lanthanum oxycyanamide [No. 164] (temperature: 300 K) was studied in r²SCAN, where its a-axis lattice thermal conductivity equals 8.9 W/m·K, its b-axis lattice thermal conductivity equals 8.9 W/m·K and its c-axis phonon thermal conductivity k_ph equals 3.8 W/m·K.
Ba₃Er₂Cu₂PtO₁₀ [No. 12] (temperature: 600 K) was studied in r²SCAN, where its a-axis lattice thermal conductivity equals 2.0 W/m·K, its b-axis lattice thermal conductivity equals 2.3 W/m·K and its c-axis phonon thermal conductivity k_ph equals 2.1 W/m·K.
Na3Sc(BO3)2 [P21/c] (at 300 K) was studied in r²SCAN, where its a-axis lattice thermal conductivity equals 1.9 W/m·K and its b-axis lattice thermal conductivity equals 1.9 W/m·K.
Within r²SCAN, O3-NaRhO₂ (temperature: 600 K) is found to have an a-axis lattice thermal conductivity of 22 W/m·K, a b-axis lattice thermal conductivity of 22 W/m·K and a c-axis phonon thermal conductivity k_ph of 4.0 W/m·K.
As measured, TeO2 (paratellurite, P41212) has a thermal conductivity of 3 W/(m K) (single crystal). Within r²SCAN, tellurium(IV) oxide [No. 5] (temperature: 300 K) is found to have a lattice component of thermal conductivity (κ_l) of 1.4 W/m·K, a lattice thermal conductivity κ_l in the absence of isotopic disorder of 1.4 W/m·K, a κ_lat (grain size 100 nm) of 1.3 W/m·K, a lattice contribution to the thermal diffusivity of 0.69 mm²/s, a volumetric heat capacity at constant volume of 2.03 MJ/(m³ K) and a specific-heat-weighted anharmonic phonon linewidth in percent of frequency of 7.1.
Within r2SCAN+U, tephroite (dimanganese silicate) (temperature: 600 K) is found to have an a-axis lattice thermal conductivity of 1.4 W/m·K, a b-axis lattice thermal conductivity of 2.5 W/m·K and a c-axis phonon thermal conductivity k_ph of 2.7 W/m·K.
BaCaGe [No. 62] (temperature: 300 K) was studied in r²SCAN, where its a-axis lattice thermal conductivity equals 1.2 W/m·K, its b-axis lattice thermal conductivity equals 1.5 W/m·K and its c-axis phonon thermal conductivity k_ph equals 1.3 W/m·K.
Within r2SCAN+rVV10, Rb₂Ge₂S₅ [No. 15] (temperature: 300 K) is found to have an a-axis lattice thermal conductivity of 0.45 W/m·K, a b-axis lattice thermal conductivity of 0.37 W/m·K and a c-axis phonon thermal conductivity k_ph of 0.40 W/m·K.
Mn₆SbO₁₂ [No. 148] (temperature: 300 K) was studied in r2SCAN+U (remark: metallic, and in good metals electrons carry most of the heat; the lattice part leaves out scattering by electrons, so may be too high), where its a-axis lattice thermal conductivity equals 3.2 W/m·K, its b-axis lattice thermal conductivity equals 3.2 W/m·K and its c-axis phonon thermal conductivity k_ph equals 2.5 W/m·K.
Sm₂ReO₅ [No. 85] (temperature: 300 K) was studied in r²SCAN, where its lattice component of thermal conductivity (κ_l) equals 4.0 W/m·K, its lattice thermal conductivity κ_l in the absence of isotopic disorder equals 4.1 W/m·K, its κ_lat (grain size 100 nm) equals 2.7 W/m·K, its lattice contribution to the thermal diffusivity equals 1.6 mm²/s, its volumetric heat capacity at constant volume equals 2.46 MJ/(m³ K) and its specific-heat-weighted anharmonic phonon linewidth in percent of frequency equals 2.2.
Within r2SCAN+rVV10, Na3Ca3AlSb4 [P63mc] (at 300 K) is found to have an a-axis lattice thermal conductivity of 0.92 W/m·K, a b-axis lattice thermal conductivity of 0.92 W/m·K and a c-axis phonon thermal conductivity k_ph of 1.0 W/m·K.
Mg₂Al₂Te₂Se₃ [No. 164] (temperature: 300 K) was studied in r2SCAN+rVV10, where its a-axis lattice thermal conductivity equals 4.7 W/m·K, its b-axis lattice thermal conductivity equals 4.7 W/m·K and its c-axis phonon thermal conductivity k_ph equals 0.71 W/m·K.